Calculated properties

r2SCAN+U run on bonshtedtite (sodium iron carbonophosphate) finished: Curie-Weiss temperature θCW = -13 K
r2SCAN run on monoclinic Sr3CoMn2O9 (space group No. 12) finished: Curie-Weiss temperature θCW = 265 K
r2SCAN run on GdB3O6 (space group C2/c) finished: Curie-Weiss temperature θCW = 0.41 K
r2SCAN+U run on monoclinic CrSn(PO4)2 (space group No. 11) finished: Curie-Weiss temperature θCW = -7.4 K
r2SCAN+U run on trigonal FeTiSbO6 (space group No. 163) finished: Curie-Weiss temperature θCW = -63 K
r2SCAN+rVV10 run on cubic Cs2LiGdBr6 (space group No. 225) finished: Curie-Weiss temperature θCW = -0.62 K
r2SCAN+U+rVV10 run on hexagonal NaNi4(CO3)3(OH)3·3H2O (space group No. 173) finished: Curie-Weiss temperature θCW = -27 K
r2SCAN run on orthorhombic V12IrAl3 (space group No. 47) (remark: With all its spins parallel, the crystal lies 1.9 meV per spin above this order in r2SCAN, which is far less than in the model. So its spins don't follow the model, and none of these values can be relied on) finished: Curie-Weiss temperature θCW = -23 K